First-principles data

Formula & Space group & System & Theory & Remark & Result & measured \\
\hline
ErKP$_4$O$_{12}$ & P2$_1$ & - & HSE06 & 4f levels left out & calculated band gap 7.42 eV & - \\
Hf$_2$PaLi$_3$Se$_6$ & C2/m & - & r2SCAN & - & electrons per atom (filled shells, Pa 6d) 2.7; electrons per atom (filled shells, Pa 5f) 1.9; band centre from the Fermi level (filled shells, Pa 5f) -1.21 eV; electrons per atom (filled shells, Hf 5d) 2.9; electrons per atom (filled shells, Se 4p) 4.7; band centre from the Fermi level (filled shells, Se 4p) -4.25 eV & - \\
MnGaGe & P4/nmm & - & r2SCAN & - & largest atomic moment 3.43 μB; magnetisation 0.00 T; size of the spin polarisation at Fermi level 0.00 %; lead of parallel spins over the best other order -20 meV per magnetic atom & ordered moment = 1.66 μB (Cu2Sb type, for Mn, M(I) site), saturation magnetisation = 0.417 T (293 K) \\
AlMoP & I4mm & - & HSE06 & - & calculated band gap 0.00 eV & - \\
Rh$_5$Ti$_3$ & Pbam & evaluated at temperature T = 600 K & r2SCAN & - & median free path (heat carriers) 6.2 nm; median speed (heat carriers) 2.3 km/s; median lifetime (heat carriers) 2.5 ps & - \\
WCa$_2$SrO$_6$ & R3 & - & r2SCAN & - & energy above hull 81 meV/atom; cohesive energy 6.08 eV/atom; density 5.23 g/cm³; formation energy with spin-orbit coupling -2.976 eV/atom & - \\
CrSr$_2$BaF$_8$ & P$\bar{1}$ & - & r2SCAN+U & - & net moment 0.33 μB/atom & - \\
La$_2$Na$_2$AsCl$_5$ & I4/mmm & - & evGW@r2SCAN & - & calculated smallest direct gap 0.527 eV & - \\
La$_2$O & P4/mmm & - & r2SCAN & - & bulk modulus 74 GPa & - \\
TlOF & Pnma & - & r2SCAN & - & electron mass (along a) 0.28 m_e; electron mass (along c) 0.31 m_e; electron mass (along b) 0.38 m_e & - \\
Rb3Ac3NpS8 & R-3m & - & r2SCAN+rVV10 & - & magnetisation 0.070 T & - \\
IrZrY & P$\bar{6}$2m & - & r2SCAN & - & permittivity at 633 nm (ε1) 1.4; permittivity at 633 nm (ε2) 16 & - \\
SrCeCuSeS2 & Cmcm & - & r2SCAN & - & quadrupole coupling size (Cu) 10.4 MHz; highest NQR line (Cu) 5.72 MHz; field gradient Vzz (Se) -9.26 ×10²¹ V/m²; field gradient's asymmetry (Se) 0.85; field gradient Vzz (S) 4.81 ×10²¹ V/m²; field gradient's asymmetry (S) 0.00 & - \\
polar orthorhombic hafnium oxide & Pca2$_1$ & W$_{Hf}$ & PBE0 & some electrons of W_Hf(-4) may be the host's own & transition level above valence band (-3/-4) 5.84 eV & - \\
Cu$_5$Pd$_6$Hf & Cmmm & - & r2SCAN & - & volume 13.9 Å³/atom & - \\
ZrFeNiSi2 & I-4m2 & - & r2SCAN & - & interband ε2 (0.5 eV) 72; interband ε2 (0.75 eV) 40; interband ε2 (1 eV) 27; interband ε2 (1.25 eV) 24; interband ε2 (1.5 eV) 20; interband ε2 (2 eV) 16 & - \\
cobalt-niobium-tungsten metallic glass (69 at.% Co, 17 at.% Nb and 14 at.% W) & - & - & r2SCAN & a learned potential made the glass & harmonic heat capacity (100 K) 0.180 J/(g K); harmonic heat capacity (150 K) 0.234 J/(g K); harmonic heat capacity (200 K) 0.261 J/(g K); harmonic heat capacity (250 K) 0.275 J/(g K); harmonic heat capacity (300 K) 0.283 J/(g K); harmonic heat capacity (400 K) 0.292 J/(g K) & - \\
LaLu3S8 & P1 & - & r2SCAN & without LO-TO splitting & top optical phonon 513 cm-1 & - \\
ZnCu$_2$SiTe$_3$S & Cm & V$_{Si}$ & r2SCAN with HSE06 band edges & - & unpaired electrons (charge +2) 0.00; unpaired electrons (charge +1) 1; unpaired electrons (charge 0) 0.00; unpaired electrons (charge -1) 1; unpaired electrons (charge -3) 1; unpaired electrons (charge -4) 0.00 & - \\
ZrBa$_6$Se$_5$S$_3$ & Fmm2 & - & rVV10 & doubtful: it includes the strain energy of another functional's geometry & energy of mixing from Ba6ZrS8 and Ba6ZrSe8 in the Fm-3m structure 11.06 meV/atom & - \\
RhPdO$_4$ & P2$_1$/c & - & r2SCAN & - & states at the Fermi level 0.13 per eV per atom & - \\
YSrKCl$_6$ & P$\bar{3}$1c & - & r2SCAN+rVV10 & - & energy above hull 48 meV/atom; cohesive energy 4.35 eV/atom; density 2.49 g/cm³ & - \\
ScCoCa$_3$O$_6$ & R$\bar{3}$c & - & r2SCAN+U & - & rms displacement at 298 K (Ca, c) 0.071 Å; rms displacement at 298 K (Ca, perpendicular to c) 0.072 Å; rms displacement at 298 K (Co, c) 0.049 Å; rms displacement at 298 K (Co, perpendicular to c) 0.054 Å; rms displacement at 298 K (Sc, c) 0.055 Å; rms displacement at 298 K (Sc, perpendicular to c) 0.062 Å & - \\
V$_2$PrK$_2$RbO$_8$ & P$\bar{3}$m1 & - & r2SCAN & 4f levels left out & energy above hull 23 meV/atom; density 3.58 g/cm³ & - \\